Computed values

According to PBEsol with spin-orbit coupling, self-consistent, CuAl2-type FeGe₂ has a magnetic anisotropy energy density K in PBEsol with self-consistent spin-orbit coupling of -1.09 MJ/m³ and a self-consistent PBEsol magnetocrystalline anisotropy energy per magnetic atom of -0.2926 meV.